First-principles data

Crystal	Symmetry	Method	Result
Au3Ag	Pm-3m, cubic	PET-OMAD-S (machine-learned potential)	volume of the unit cell (Z = 1) 67.38 Å³; volume per atom 16.85 Å³
beta-cesium chloride	-	DFT-PBEsol	conventional cell volume (Z = 4) 327.4 Å³
AlMo5	Cmmm	DFT-PBEsol	unit-cell volume 182.0 Å³; number of formula units Z 2
MoGaO3	R-3, rhombohedral	DFT-HSE06	conventional cell volume (hexagonal axes) 315.3 Å³; number of atoms in the cell 30
KSbSiS4	P21, monoclinic	DFT-PBE	unit cell volume (14 atoms) 396.9 Å³
GaAu2Ag4	Cmmm, orthorhombic	DFT-r2SCAN	unit-cell volume 256.9 Å³; number of formula units Z 2
Ag2TiSb	P4/mmm, tetragonal	PET-OMAD-S (machine-learned potential)	cell volume V (Z = 1) 71.97 Å³
Ni2PCl	P-4m2, tetragonal	BLYP	unit-cell volume (Z = 1) 68.68 Å³; volume per atom 17.17 Å³
Re2YSiC	Cmcm, orthorhombic	MACE-MPA-0 (machine-learned potential)	volume of the conventional unit cell 313.9 Å³; number of atoms in the cell 20
Pd2B	Pnnm, orthorhombic	DFT-r2SCAN	volume of the conventional unit cell 76.41 Å³; number of formula units Z 2
zirconium orthosilicate (ZrSiO4)	P63mc, hexagonal	DFT-PBEsol	unit-cell volume 279.4 Å³; number of atoms in the cell 12
SrPd2Ga	R-3m	DFT-r2SCAN	conventional cell volume (hexagonal axes) 263.9 Å³; number of atoms in the cell 12
CaAg2Sn3	P6/mmm	BLYP	cell volume V 173.2 Å³; number of formula units Z 1; volume per atom 28.87 Å³
ZrSn2O4	C2/m	r2SCAN+rVV10	volume of the conventional unit cell 230.3 Å³; number of atoms in the cell 14
Al2CaB2O7	R32, rhombohedral	DFT-r2SCAN	unit cell volume (hexagonal axes) 471.2 Å³; number of formula units Z 3; volume per atom 13.09 Å³
Na2HCl	P4/mmm, tetragonal	DFT-r2SCAN	conventional cell volume (4 atoms) 76.97 Å³
Hg2Cd2SeTe3	P3m1, trigonal	r2SCAN+rVV10	cell volume 265.6 Å³; number of atoms in the cell 8
Nb3TaGd12O28	C2/m, monoclinic	DFT-r2SCAN	cell volume V 1201 Å³; number of formula units Z 2
InNi4Nd	F-43m, cubic	DFT-PBEsol	volume of the unit cell 341.8 Å³; number of formula units Z 4; volume per atom 14.24 Å³
tricopper antimonide (Cu3Sb)	P63/mmc, hexagonal	DFT-r2SCAN	unit cell volume 116.6 Å³; number of formula units Z 2
La2GeI2	P3m1, trigonal	r2SCAN+rVV10	cell volume (Z = 1) 186.9 Å³
Co3RuSiGe	Pm	SevenNet-0 (machine-learned potential)	cell volume 144.0 Å³; number of atoms in the cell 12
InAlN2	R3m	MACE-MPA-0 (machine-learned potential)	unit cell volume (hexagonal axes) 157.0 Å³; number of atoms in the cell 12
MoMn3O6	R-3, rhombohedral	r2SCAN+U	unit cell volume (hexagonal axes, 60 atoms) 706.2 Å³